{"formula": "Mg4SiS6", "sg": "No. 9", "xc": "Boltzmann equation in the hybrid HSE06", "share of the lattice thermal conductivity that is tunnelling between modes at 300 K by the Boltzmann equation in HSE06 [%]": 26.35, "ratio of the lattice thermal conductivity in HSE06 at 300 K in the best direction to that in the worst": 1.2, "lattice thermal conductivity in HSE06 at 300 K in the worst direction [W/(m K)]": 1.24, "mean width of the phonons, as a share of their frequency, in HSE06 at 300 K [%]": 2.9, "mean lattice thermal conductivity at 300 K by the Boltzmann equation in HSE06 [W/(m K)]": 1.35}
{"formula": "FeSi2", "sg": "No. 64", "xc": "Boltzmann equation in the hybrid HSE06", "share of the lattice thermal conductivity that is tunnelling between modes at 300 K by the Boltzmann equation in HSE06 [%]": 2.62, "ratio of the best direction's lattice thermal conductivity to the worst's at 300 K by the Boltzmann equation in HSE06": 1.05, "lattice thermal conductivity in its worst direction at 300 K by the Boltzmann equation in HSE06 [W/(m K)]": 28.44, "mean width of the phonons, as a share of their frequency, at 300 K by the Boltzmann equation in HSE06 [%]": 0.33, "mean lattice thermal conductivity in HSE06 at 300 K [W/(m K)]": 29.03, "measured": "thermal conductivity = 12.2 W/(m K) (polycrystal, 293 K)"}
{"formula": "ordered Mg0.8Hg0.2Se", "sg": "No. 160", "xc": "Boltzmann equation in the hybrid HSE06", "share of the lattice thermal conductivity that is tunnelling between modes at 300 K by the Boltzmann equation in HSE06 [%]": 2.03, "ratio of the best direction's lattice thermal conductivity to the worst's at 300 K by the Boltzmann equation in HSE06": 4.00, "lattice thermal conductivity in its worst direction at 300 K by the Boltzmann equation in HSE06 [W/(m K)]": 1.62, "mean width of the phonons, as a share of their frequency, at 300 K by the Boltzmann equation in HSE06 [%]": 2.29, "mean lattice thermal conductivity in HSE06 at 300 K [W/(m K)]": 4.9}
{"formula": "Mn3NiMgO8", "sg": "No. 166", "xc": "Boltzmann equation in the hybrid HSE06", "share of the lattice thermal conductivity that is tunnelling between modes at 300 K by the Boltzmann equation in HSE06 [%]": 2.77, "mean width of the phonons, as a share of their frequency, in HSE06 at 300 K [%]": 1.0}